{"compound": "TeCl₃", "space_group": "Cm", "method": "rVV10", "calculated E_g [eV]": 2.37}
{"compound": "RbBrCl₂", "space_group": "R-3m", "method": "PET-OMAD-S (machine-learned potential)", "compression modulus [GPa]": 12}
{"compound": "Cr8Fe", "space_group": "I4/mmm", "method": "DFT (r2SCAN)", "chromium 3d density of states at the Fermi energy per eV per chromium atom": 0.041, "iron 3d density of states at the Fermi energy per eV per iron atom": 0.60}
{"compound": "Sc₂Co₃Al", "space_group": "P6₃/mmc", "method": "DFT (r2SCAN)", "cell volume per atom [Å³ per atom]": 14.6}
{"compound": "alpha-AlF3", "space_group": "R-3c", "system": "interstitial Ta, in the growth that favours it most", "method": "r²SCAN with HSE06 band edges", "energy of formation for net charge +4 with the electron chemical potential at the VBM [eV]": -12.36, "energy of formation for net charge +3 with the electron chemical potential at the VBM [eV]": -9.18, "energy of formation for net charge +2 with the electron chemical potential at the VBM [eV]": -4.39, "energy of formation for net charge 0 with the electron chemical potential at the VBM [eV]": 9.94, "energy of formation for net charge -1 with the electron chemical potential at the VBM [eV]": 19.19, "energy of formation for net charge -2 with the electron chemical potential at the VBM [eV]": 28.57}
{"compound": "Sc₂Ru₃Ga", "space_group": "R-3m", "method": "DFT (r2SCAN)", "elastic stiffness C11 [GPa]": 264, "elastic stiffness C12 [GPa]": 144, "elastic stiffness C13 [GPa]": 109, "elastic stiffness C33 [GPa]": 250, "elastic stiffness C44 [GPa]": 44.3, "elastic stiffness C14 [GPa]": 18.2}
{"compound": "AgAu₁₂Zn₃", "space_group": "P4/mmm", "method": "DFT (r2SCAN)", "volume-normalised absorption cross-section of a small spherical particle in water over 400–700 nm [μm²/μm³]": 28, "volume-normalised absorption cross-section of a small spherical particle in water over 700–1350 nm [μm²/μm³]": 1.4}
{"compound": "SrHfCl₆", "space_group": "R-3", "method": "r²SCAN+rVV10", "m_e* in the ab plane [m_e]": 2.9, "electron effective mass along [001] [m_e]": 3.9}